DFT results

formula, space group, system, method, result
Li6NBr3, "Ibca, #73", "Pm_Li, 16f site at (0.18, 0.14, 0.69), most favorable growth conditions for the defect", r²SCAN with HSE06 band edges, "E_f(q = +2, E_F = E_VBM) -2.08 eV; E_f(q = +1, E_F = E_VBM) 0.17 eV; E_f(q = 0, E_F = E_VBM) 3.24 eV; E_f(q = -1, E_F = E_VBM) 6.71 eV; E_f(q = -2, E_F = E_VBM) 10.83 eV"
La2Fe3Ni, R-3m, -, r2SCAN, ρλ along the worst axis 35.6 ×10⁻¹⁶ Ω m²
Ta4MnCo, "I422, #97", -, r2SCAN, principal component of the electric field gradient at the tantalum site 9.39 ×10²¹ V/m²; EFG asymmetry (Ta) 0.18; magnitude of the Ta quadrupole coupling constant 720 MHz; maximum tantalum nuclear quadrupole resonance (NQR) frequency 154 MHz; principal component of the electric field gradient at the manganese site -1.13 ×10²¹ V/m²; EFG asymmetry (Mn) 0.00
double perovskite NaLaMgWO6, "C2/m, #12", conduction-band electrons, HSE06+SOC, thermopower at 600 K for a doping level of 1e+18 cm⁻³ -667 uV/K; thermopower at 600 K for a doping level of 1e+19 cm⁻³ -469 uV/K; thermopower at 600 K for a doping level of 1e+20 cm⁻³ -272 uV/K; thermopower at 600 K for a doping level of 1e+21 cm⁻³ -99 uV/K
K2BaCdBiSb, Pmc21, -, r²SCAN+rVV10, formation energy from the elements -0.76 eV atom⁻¹
V3Cr2Ru, "P4/mmm, #123", -, PET-OMat-S (machine-learned potential), lowest Γ-point phonon frequency excluding acoustic modes (imaginary reported as negative) 97.92 cm^-1
Zr2CN, "P4/mmm, #123", -, r2SCAN, average net Bader charge per Zr atom 2.02 e; average net Bader charge per C atom -2.11 e; average net Bader charge per N atom -1.92 e
Mn3Fe3Ga2, "Pmmm, #47", -, PBEsol, electronic density of states near the Fermi level (within about 0.2 eV) 0.802 states/eV per atom; spin polarization near the Fermi level 14.47 %; highest spin moment of any atom 1.992 μB